Within HSE06, NaAuS (Fddd) is found to have a calculated band gap of 2.89 eV. TiMoS4 (P-6m2) (-0.75% uniaxial strain along [1-100]) was studied in LAK, where its calculated band gap equals 0.00 eV.